First-principles data

We ran PBE on Mn₃B₃C (space group P6₃/mmc) and found that its unit cell volume (14 atoms) is 148.4 Å³.
When V₂Se₃ (space group P-31c) is calculated with PBEsol (remark: doubtful: it relaxed to a cell whose proportions differ from the given one's by over 8%), the cell volume is 354.4 Å³, the number of atoms in the cell is 20 and the volume per atom is 17.72 Å³.
We ran r2SCAN on LaCu₃In₂ (space group Cmmm) and found that its unit-cell volume (12 atoms) is 231.1 Å³.
We ran HSE06 on Mn4BC (space group I422) and found that its volume of the conventional unit cell (12 atoms) is 98.09 Å³.